Formula  Space group  System  observed  Functional  Remark  Result
YBi2MnO6  P1  -  -  r²SCAN+U  -  field gradient Vzz (Y) -6.83 ×10²¹ V/m²; field gradient's asymmetry (Y) 0.70; field gradient Vzz (Mn) 0.78 ×10²¹ V/m²; field gradient's asymmetry (Mn) 0.89; quadrupole coupling size (Mn) 6.21 MHz; highest NQR line (Mn) 1.67 MHz
RuBiSb(010)  P2_1/c  13.6 Å thick film  -  AM05  doubtful: it includes the strain energy of another functional's geometry  surface energy 1.12 J/m²
Ti6PdAu  Pm-3  -  -  r²SCAN  -  shear modulus 63.1 GPa; Young's modulus 165 GPa; Poisson ratio 0.31; density 7.52 g/cm³; hydrostatic bulk modulus 142 GPa; universal anisotropy index 0.17
Sn4GeTe5  I4  electrons  -  HSE06+SOC  -  Seebeck coefficient at 600 K (doping 1e+18 per cm³) -145 μV/K; Seebeck coefficient at 600 K (doping 1e+19 per cm³) -310 μV/K; Seebeck coefficient at 600 K (doping 1e+20 per cm³) -171 μV/K; Seebeck coefficient at 600 K (doping 1e+21 per cm³) -93 μV/K
HgCd3Te4  P-4m2  -  -  r²SCAN+rVV10  -  bulk modulus 43 GPa
Li2Sn(OH)6  P2_1/c  -  -  r²SCAN  -  strongest infrared line 3420 cm-1; strongest infrared line's intensity 1800 km/mol; total infrared intensity 10562 km/mol; highest polar longitudinal frequency 3633 cm-1
SrAl2Br8  P2/c  -  -  r²SCAN+rVV10  -  field gradient Vzz (Sr) -0.75 ×10²¹ V/m²; field gradient's asymmetry (Sr) 0.71; quadrupole coupling size (Sr) 5.52 MHz; highest NQR line (Sr) 0.882 MHz; field gradient Vzz (Al) -0.48 ×10²¹ V/m²; field gradient's asymmetry (Al) 0.25
Nb5Zn  P4/mmm  -  -  DFT-LDA  -  density of states within about 0.2 eV of the Fermi level 1.039 states/eV per atom
AgMnVO4  Pnma  -  -  r²SCAN+U and HSE06  -  static dielectric constant 15.4
LiCdAs  P6_3mc  -  -  r²SCAN  doubtful: the gap is so narrow that the bands may be inverted  mean electron effective mass 0.03 electron masses
Mn3Cr3O8  C2/m  -  -  HSE  -  sizes of the largest moments within atomic spheres (Mn) 3.99 μB; sizes of the largest moments within atomic spheres (Cr) 2.47 μB
Mg(ClO3)2·6H2O  P2_1/c  -  Mg(ClO3)2(H2O)6 (phase not stated): density 1.8 g/cm³ (298 K)  r²SCAN+rVV10  -  energy above hull 43 meV/atom; cohesive energy 3.43 eV/atom; density 1.85 g/cm³
Nb5Mo  Cmmm  -  -  r²SCAN  -  states at the Fermi level per eV per atom of its element (Nb 4d) 1.09; states at the Fermi level per eV per atom of its element (Mo 4d) 0.79
KRbMg3GeP4  P2  -2.4% [001] uniaxial strain  -  HSE  -  lowest optical phonon at the zone centre (negative if imaginary) 51.40 cm⁻¹
MgGaSi  Pnma  -  -  r²SCAN  -  permittivity at 633 nm (ε1) -8.1; permittivity at 633 nm (ε2) 28
Sc3HfSi8  Pmm2  -  -  r²SCAN  -  mean Bader charge (Sc) 1.47 e; mean Bader charge (Hf) 1.48 e; mean Bader charge (Si) -0.74 e
La2Sc3Rh2  C2/m  -  -  r²SCAN  -  mean Bader charge (La) 0.76 e; mean Bader charge (Sc) 1.09 e; mean Bader charge (Rh) -2.39 e
zinc-blende BN  -  -  electronic permittivity 4.5 (cubic, 300 K)  r²SCAN  -  strongest Raman line 1044 cm-1; strongest Raman line percent of area 100; strongest Raman line efficiency 72 ×10⁻⁹ per cm per sr; total Raman efficiency 72 ×10⁻⁹ per cm per sr; mean electronic permittivity 4.45
CmAs  -  (001) film, approx. 12 Å thick, with Sn on the outermost Cm sites  -  GGA-PBEsol  -  density of states within about 0.2 eV of the Fermi level 0.266 states/eV per atom; spin polarisation near the Fermi level 23.87 %; largest spin moment on one atom 6.619 μB
ZrSi4C5  I-4  at the lattice parameters of TiSi4C5  -  GFN1-xTB (tight binding)  -  lowest optical phonon at the zone centre (negative if imaginary) 167.1 cm⁻¹
monolayer PdSe2 on NbSe2  -  -  -  r²SCAN+rVV10  -  unrelaxed work of separation 0.306 J/m²; spacing 3.10 Å; work function of the contact 5.79 eV; change of vacuum level on adding the sheet -0.351 eV
V3Zn  Cmmm  -  -  r²SCAN  -  resistivity times mean free path along worst axis 17.1 ×10⁻¹⁶ Ω m²
Hf3GeO8  I-42m  -  -  HSE  -  lowest optical phonon at the zone centre (negative if imaginary) 85.53 cm⁻¹
a-Ti0.6Al0.4O1.8 on top of monolayer MoS2  -  -  -  r²SCAN with hybrid band edges  a learned potential made the glass; this method failed its lab check  electron barrier 0.74 eV; hole barrier 2.517 eV